Simulation summary

tetragonal W5Ge3 [I4/mcm, #140], spin polarisation off by DFT (r2SCAN) => density 15.62 g/cm³, cohesive energy 6.21 eV/atom, states at Fermi level 0.50 per eV per atom
orthorhombic Ni2Ir [Cmcm, #63] by DFT (r2SCAN) => density 14.30 g/cm³, energy above competing phases 43 meV/atom, cohesive energy 5.45 eV/atom, states at Fermi level 0.96 per eV per atom